DFT results

Crystal  Symmetry  Functional  Remark  Result
HfNbCN  P3m1, No. 156  DFT (r2SCAN)  -  unit cell volume (Z = 1) 45.82 Å³
CaAl3Ge  Cm, No. 8  PET-OMat-S (machine-learned potential)  doubtful  unit cell volume 206.8 Å³; number of atoms in the cell 10